Sb1 Si1 Te3 in #148, element: Sb / PBEsol, harmonic, at constant volume / constant-volume heat capacity at 298 K (PBEsol, harmonic approximation) 118.0 J/(mol K)
NaCl-type gadolinium monosulfide (GdS) / r2SCAN / ΔE$_{hull}$ 0.0 meV per atom / crystal binding energy relative to isolated atoms 5.76 eV/atom / total DOS at the Fermi energy 0.45 per eV per atom / unrenormalised electronic heat capacity coefficient 2.12 mJ/(mol K²) / crystal density 7.20 g/cm3; vs experimental value: cohesive energy = 266 kcal/mol (mass spectrometry), density = 7.26 g/cm³ (cubic)
ScAl$_{3}$B$_{8}$ in P6/mmm / r2SCAN / directionally averaged linear coefficient of thermal expansion (CTE) at room temperature 9.058 ×10⁻⁶ K⁻¹ / Grüneisen parameter at room temperature 1.768 / heat capacity C$_{p}$ at room temperature 192.5 J/(mol K) / entropy at 298.15 K 142.3 J/(mol K)
Ta4InC3 in P63/mmc / r2SCAN / ΔE$_{hull}$ 12 meV per atom / crystal binding energy relative to isolated atoms 7.75 eV/atom / total DOS at the Fermi energy 0.33 per eV per atom / unrenormalised electronic heat capacity coefficient 6.24 mJ/(mol K²) / crystal density 13.63 g/cm3 / formation energy per atom including spin-orbit coupling -0.612 eV/atom
Cs$_{3}$PuO$_{4}$(OH)$_{2}$·3H$_{2}$O in C2/c / r2SCAN / phonon entropy S$_{ph}$(50 K) 78 J/(mol K) / phonon entropy S$_{ph}$(100 K) 178 J/(mol K) / phonon entropy S$_{ph}$(200 K) 338 J/(mol K) / phonon entropy S$_{ph}$(298 K) 458 J/(mol K) / phonon entropy S$_{ph}$(600 K) 714 J/(mol K) / phonon entropy S$_{ph}$(1000 K) 930 J/(mol K)
Hf2MoSi2 in P4/mbm / r2SCAN / ΔE$_{hull}$ 0.0 meV per atom / crystal binding energy relative to isolated atoms 6.35 eV/atom / total DOS at the Fermi energy 0.27 per eV per atom / unrenormalised electronic heat capacity coefficient 3.20 mJ/(mol K²) / crystal density 10.19 g/cm3 / formation energy per atom including spin-orbit coupling -0.816 eV/atom
Ge1 K1 S3 Y1 in #62 / r2SCAN+rVV10, harmonic, at constant volume / harmonic heat capacity C$_{V}$ at 298 K (r2SCAN) 139.8 J/(mol K)
Sb$_{2}$AsP in R3m / r2SCAN+rVV10 / ΔE$_{hull}$ 73 meV per atom / crystal binding energy relative to isolated atoms 2.98 eV/atom / total DOS at the Fermi energy 0.07 per eV per atom / unrenormalised electronic heat capacity coefficient 0.68 mJ/(mol K²) / crystal density 5.82 g/cm3 / formation energy per atom including spin-orbit coupling 0.070 eV/atom